Computed values

Ni5MgLa12 (Immm, no. 71) | r2SCAN | Ni–Ni nearest-neighbor distance: 2.70 angstrom | minimum La–Ni interatomic distance: 2.75 angstrom | minimum La–Mg interatomic distance: 3.57 angstrom
YInSc2N4 (Cmmm, no. 65) | rMS-RPBEl | effective mass of electrons: 0.33 m_e
LaYS2F2 (P4mm) | r2SCAN (remark: signs depend on the cell's orientation) | ionic Pockels tensor component r33^ion: 0.15 pm/V | ionic Pockels tensor component r51^ion: 0.37 pm/V | ionic Pockels tensor component r13^ion: 0.25 pm/V
CrP2S7 (C2, no. 5) | r2SCAN+rVV10 (remark: metallic, and in good metals electrons carry most of the heat) | bulk modulus divided by modulus of rigidity: 2.31 | longitudinal wave velocity: 3.75 km/s | v_t: 1.97 km/s | mean sound speed: 2.20 km/s | Debye temperature θ_D: 226 K | κ_min: 0.51 W/m-K
AlHf2C MAX phase (P63/mmc, no. 194) | N12 | incompressibility: 153 GPa
MgAs2P2 (P41212, no. 92), temperature: 900, bands: hse06, carriers: electrons, doping: 19 | AMSET without the carriers' screening of phonons (r2SCAN's bands fitted to HSE06's, with spin-orbit coupling) | n-type Seebeck coefficient S (10¹⁹ cm⁻³, 900 K, AMSET): -552 μV/K | peak n-type thermoelectric power factor S²σ at 900 K from AMSET: 49.9 μW/(cm K²) | AMSET power factor at 900 K and optimal electron doping along the most favourable axis: 68.4 μW/(cm K²) | n-type power factor anisotropy at 900 K (AMSET, best-axis peak over worst-axis value at the same doping): 5.2 | zT_max (n-type, 900 K, assumed κ_lat): 1.84
CuPdZrMg (F-43m, no. 216) | r2SCAN | reflectance trough wavelength: 410 nm | reflectivity at the dip wavelength: 37 %
junction between BiAlO3 and NaSbO3, (001) orientation, at the in-plane lattice constant of NdGaO3 | a dielectric-dependent hybrid+SOC (remark: this method failed a lab check: barrier for electrons) | electron barrier from the first layer into the second layer: -0.580 eV
Zn2NiMg2 (C2/c, no. 15) | r2SCAN | width of the hyperbolic frequency range: 0.00 eV | average interband ε₂ between 800 and 2500 nm: 50
ordered Hg0.5Zn0.5S (Pna21, no. 33) | r2SCAN | energy spacing of the two uppermost valence bands: 0.00 eV
CaInF5 (Immm) | r2SCAN | elastic constant C44: 4.3 GPa | elastic constant C55: 11.8 GPa | elastic constant C66: 25.7 GPa
Cd5OS4 (I-4m2, no. 119), Co-on-Cd substitution, crystallographic site 4e, x/a = 0, y/b = 0, z/c = 0.22 | r2SCAN with HSE06 band edges (remark: further charges may be stable) | (+/0) charge transition level above the VBM: 0.96 eV | (+/0) charge transition level below the CBM: 0.78 eV